DFT results

According to r²SCAN, SrAg4P2 (space group R-3m) has a nearest neighbours (Ag–P) of 2.61 Å and a nearest neighbours (Sr–P) of 3.20 Å.
According to r2SCAN+rVV10, Mo3Te4Se2 (space group P3m1) has a nearest neighbours (Mo–Se) of 2.56 Å and a nearest neighbours (Mo–Te) of 2.71 Å.